First-principles data

Compound  Space group  Method  Vertical energy gap from the conduction band edge to the next band up [eV]  Minimum splitting between the top two valence bands near the VBM [eV]  Hole effective mass in the lightest direction [m_0]  Largest principal effective mass of holes [m_0]  Depth of the highest opposite-spin valence state below the valence band maximum [eV]  Splitting between the top two valence bands at the VBM [eV]
Sr2GeS4  Ama2  r2SCAN  0.65  0.00  1.51  3.15  0.00  0.09